Calculated properties

formula & space group & theory & remark & result \\
\hline
RhSbY$_2$ & P2$_1$/m & DFT (r2SCAN) & - & Sb 5p orbital occupancy per atom 3.8; normalized first moment of the occupied Sb 5p projected density of states about E$_F$ -3.02 eV \\
CuMg$_4$Zn & I422 & DFT (r2SCAN) & doubtful: the k-mesh, or the interpolation on it, may be too coarse & unit-cell parameter a 6.549 Å; length of lattice vector c 5.180 Å \\